DFT (r2SCAN) run on cubic Cu₇Sb (Fm3̄m) finished: volume = 13 Å³ per atom
DFT (r2SCAN) run on rhombohedral Li₆Ca₂SnS₆ (R3̄) finished: volume = 19 Å³ per atom
WC run on rhombohedral LiAg₂InCl₆ (R3) finished: volume = 22 Å³ per atom
DFT-PBEsol run on orthorhombic Mo₂RuNi (Cmmm) finished: volume = 14 Å³ per atom